Simulation summary

the bands' velocities (r²SCAN, with PBEsol's spin-orbit correction) run on Sr2PtCu (P21/m) finished: r²SCAN intraband plasma frequency with spin-orbit coupling correction, if any = 3.21 eV